{"compound": "KY2CuSe4", "space_group": "Cmcm", "method": "HSE06", "magnetic moment [μB/formula unit]": 0.00}
{"compound": "VMn2Si", "space_group": "P4/mmm", "method": "LDA", "total spin moment [μB/formula unit]": 0.47}